DFT results

Task: estimate the hybrid DFT (HSE06) result for SrAlO₃ (space group No. 221) (+4.5% shear deformation between [110] and [001]).
Answer: minimum optical phonon frequency ω_min at the Γ point (imaginary modes negative) 184.1 cm^-1

Task: estimate the PET-OMat-S (machine-learned potential) result for Cd₂Ge₂AsP₂Sb (space group No. 5).
Answer: minimum optical phonon frequency ω_min at the Γ point (imaginary modes negative) 46.11 cm^-1

Task: estimate the SG4 result for TiVMoRu (space group No. 216).
Answer: minimum optical phonon frequency ω_min at the Γ point (imaginary modes negative) 209.8 cm^-1

Task: estimate the hybrid DFT (HSE06) result for MoPt4 (space group I4/m) (+1% biaxial strain in the (001) plane).
Answer: minimum optical phonon frequency ω_min at the Γ point (imaginary modes negative) 111.0 cm^-1

Task: estimate the MACE-MPA-0 (machine-learned potential) result for NbAu₂ (space group No. 63).
Answer: minimum optical phonon frequency ω_min at the Γ point (imaginary modes negative) 53.54 cm^-1

Q: What does DFT-PBEsol give for Zn₄SSeTe₂ (space group No. 160)?
A: The minimum optical phonon frequency ω_min at the Γ point (imaginary modes negative) is 35.45 cm^-1, the orientation-averaged phonon thermal conductivity at room temperature is 7.831 W m-1 K-1, the lattice thermal conductivity perpendicular to the c axis at room temperature is 8.370 W m-1 K-1 and the isotopically pure lattice thermal conductivity κ_pure at room temperature, averaged over x, y and z is 8.088 W m-1 K-1.

Q: What does DFT-PBEsol give for ordered Ge₀.₁Sn₀.₉ (space group No. 160) ((0001) biaxial strain, ε = +3%)?
A: The minimum optical phonon frequency ω_min at the Γ point (imaginary modes negative) is 25.01 cm^-1.

Q: What does DFT-PBEsol give for ZnMoO₄ (space group No. 88)?
A: The minimum optical phonon frequency ω_min at the Γ point (imaginary modes negative) is -76.10 cm^-1.